Calculated properties

[r2SCAN with HSE06 band edges] Cu2InAlS4 (space group I-4), Mg on Al's site, in the growth that favours it most: formation energy for EF in the middle of the band gap = 0.22 eV
[r2SCAN with HSE06 band edges] delafossite silver indium oxide, indium vacancy, atomic chemical potentials pinned by the products of host decomposition: formation energy for EF in the middle of the band gap = 5.11 eV
[r2SCAN+rVV10 with HSE06 band edges] Mo1 S4 Se2 W2 (space group P-6m2), fluorine incorporated on the sulfur sublattice, 2h position, fractional coordinates 1/3, 2/3, 0.41, in the growth environment where the defect forms most easily: formation energy for EF in the middle of the band gap = 1.83 eV
[r2SCAN with HSE06 band edges] strontium orthostannate (space group Cmce), lithium incorporated on the strontium sublattice, growth conditions most conducive to defect formation: formation energy for EF in the middle of the band gap = 1.11 eV
[r2SCAN+rVV10 with HSE06 band edges] Al4 As3 Sb1 (space group P-43m), antisite arsenic on the aluminum sublattice, growth conditions most conducive to defect formation: formation energy for EF in the middle of the band gap = 2.45 eV
[r2SCAN with HSE06 band edges] NZP-type rubidium zirconium phosphate, erbium incorporated on the zirconium sublattice, growth conditions most conducive to defect formation (remark: further charges may be stable): formation energy for EF in the middle of the band gap = 0.15 eV
[r2SCAN with HSE06 band edges] Cu1 Ga1 S1 Te1 (space group Cc), antisite sulfur on the tellurium sublattice, growth conditions most conducive to defect formation: formation energy for EF in the middle of the band gap = 0.20 eV
[r2SCAN+rVV10 with HSE06 band edges] As1 Cd1 P1 Sn1 (space group I212121), promethium incorporated on the cadmium sublattice, growth conditions most conducive to defect formation: formation energy for EF in the middle of the band gap = 1.57 eV
[r2SCAN with HSE06 band edges] Bi14 Mo5 O36 (space group C2), antisite bismuth on the molybdenum sublattice, 4c site (0.16, 0.52, 0.9), most favorable growth conditions for this defect: formation energy for EF in the middle of the band gap = 1.58 eV
[r2SCAN with HSE06 band edges] Be3 Se4 Zn1 (space group P-43m), selenium interstitial, growth conditions most conducive to defect formation (remark: further charges may be stable): formation energy for EF in the middle of the band gap = 3.21 eV
[r2SCAN+rVV10 with HSE06 band edges] Ag1 Cd1 In1 Se3 (space group Cm), cobalt incorporated on the indium sublattice, growth conditions most conducive to defect formation: formation energy for EF in the middle of the band gap = 0.76 eV
[r2SCAN with HSE06 band edges] erbium pyrogermanate (Er2Ge2O7), magnesium incorporated on the erbium sublattice, growth conditions most conducive to defect formation: formation energy for EF in the middle of the band gap = 0.77 eV